According to r2SCAN+rVV10+SOC, Sn9C (R3m) has a density of states within about 0.2 eV of the Fermi level of 0.194 states/eV per atom.
According to rev-vdW-DF2, Ti2Br3ClI2 (Pm) has a density of states within about 0.2 eV of the Fermi level of 0.760 states/eV per atom.
At the LDA level, TaRu3Co2 (P-6m2) shows a density of states within about 0.2 eV of the Fermi level of 1.250 states/eV per atom, a spin polarisation near the Fermi level of 11.28 % and a largest spin moment on one atom of 0.979 μB.
At the LDA level, Pd4Ga (Cmmm) shows a density of states within about 0.2 eV of the Fermi level of 0.567 states/eV per atom.